## alpha-CsCl, at 4.5 GPa
PBEsol results
one-third of the trace of the high-frequency dielectric tensor: 3.328
isotropically averaged linear thermal expansion coefficient (TEC) at room temperature: 20.67 ppm/K
overall Grueneisen parameter (T = 300 K): 1.788
isobaric heat capacity at room temperature: 50.14 J/(mol K)
absolute entropy at 298.15 K: 86.54 J/(mol K)
directionally averaged long-wavelength refractive index: 1.824
measured: CsCl (Pm-3m) at ambient pressure: electronic permittivity 2.6 (table mostly at 300 K), linear thermal expansion coefficient 49.7 10⁻⁶/K (298 K), Grüneisen parameter 1.97 (expansion), heat capacity 12.53 cal/(mol K) (298 K), standard entropy 100.1 J/(mol K) (298 K); CsCl (cubic, Pm-3m) at ambient pressure: refractive index 1.64 (single crystal, at 589 nm, 298 K)

## Na3Y2LuS6 [C2/m]
PBEsol results
one-third of the trace of the high-frequency dielectric tensor: 5.430
isotropically averaged linear thermal expansion coefficient (TEC) at room temperature: 17.13 ppm/K
overall Grueneisen parameter (T = 300 K): 1.403
isobaric heat capacity at room temperature: 284.6 J/(mol K)
absolute entropy at 298.15 K: 370.7 J/(mol K)
directionally averaged long-wavelength refractive index: 2.330